DFT results

Formula; Space group; System; Functional; Remark; Result
SrLuCuS3; Cmcm; F on S's site, site 8f at 0 0.37 0.56; hybrid DFT (HSE06); -; "transition level ε(1+/0) measured from the VBM 2.23 eV; transition level ε(1+/0) measured down from the CBM 0.04 eV"
Mg2SiO4; Fd-3m; interstitial H; r2SCAN with HSE06 band edges; -; "transition level ε(1+/1-) measured from the VBM 4.89 eV; transition level ε(1+/1-) measured down from the CBM 2.09 eV"
LaMg3Bi3; R-3; Li_{Mg} defect; hybrid DFT (HSE06); -; "transition level ε(0/1-) measured from the VBM 0.01 eV; transition level ε(0/1-) measured down from the CBM 1.03 eV"
SrGa2Ge2O8; P2_1/c; Ga_{Sr} defect; hybrid DFT (HSE06); -; "transition level ε(1+/0) measured from the VBM 2.97 eV; transition level ε(1+/0) measured down from the CBM 2.18 eV; transition level ε(0/1-) measured from the VBM 3.30 eV; transition level ε(0/1-) measured down from the CBM 1.84 eV"
mercury(II) hydroxide nitrate (Hg(NO3)(OH)); P2_1/c; Ag_{Hg} defect; hybrid DFT (HSE06); -; "transition level ε(1+/0) measured from the VBM 0.47 eV; transition level ε(1+/0) measured down from the CBM 3.31 eV; transition level ε(0/1-) measured from the VBM 1.97 eV; transition level ε(0/1-) measured down from the CBM 1.81 eV"
BaGe2O5; Cmce; Cl on O's site, site 8e at 0.25 0.25 0.25; DD-RSH-CAM; -; "transition level ε(1+/0) measured from the VBM 5.49 eV; transition level ε(1+/0) measured down from the CBM 0.02 eV"
ordered Cd0.875Zn0.125Te; F-43m; Te_{Zn} defect; DD-RSH-CAM; -; "transition level ε(1-/2-) measured from the VBM 1.56 eV; transition level ε(1-/2-) measured down from the CBM 0.45 eV"
Cd4TeSeS2; I-42m; N on Te's site; hybrid DFT (HSE06); further charges may be stable; "transition level ε(1+/1-) measured from the VBM 0.10 eV; transition level ε(1+/1-) measured down from the CBM 1.49 eV"